[r²SCAN with HSE06's shift] amorphous Sb60Se40 (remark: a learned potential made the glass): refractive index at 1550 nm = 4.870
[r²SCAN with HSE06's shift] a-Ge22Sb43Te35 (remark: a learned potential made the glass): refractive index at 1550 nm = 5.448
[r²SCAN with HSE06's shift] amorphous Ge32Sn11Se29Te28 (remark: a learned potential made the glass): refractive index at 1550 nm = 3.927
[r²SCAN with HSE06's shift] a-As25Se68Sn7 (remark: a learned potential made the glass): refractive index at 1550 nm = 2.789
[r²SCAN with HSE06's shift] amorphous Si21In11Te68 (remark: a learned potential made the glass): refractive index at 1550 nm = 3.219
[r²SCAN with HSE06's shift] a-Ge25In14Se32Te29 (remark: a learned potential made the glass): refractive index at 1550 nm = 3.459
[r²SCAN with HSE06's shift] a-As16Ge29S55 (remark: a learned potential made the glass): refractive index at 1550 nm = 2.471
[r²SCAN with HSE06's shift] a-Ga21Ge34Se45 (remark: a learned potential made the glass): refractive index at 1550 nm = 3.464
[r²SCAN with HSE06's shift] a-Ag12Te88 (remark: a learned potential made the glass): refractive index at 1550 nm = 5.402
[r²SCAN with HSE06's shift] a-Ge15Sb12Se47Te26 (remark: a learned potential made the glass): refractive index at 1550 nm = 3.176
[r²SCAN with HSE06's shift] amorphous Si23Ge11Te66 (remark: a learned potential made the glass): refractive index at 1550 nm = 3.375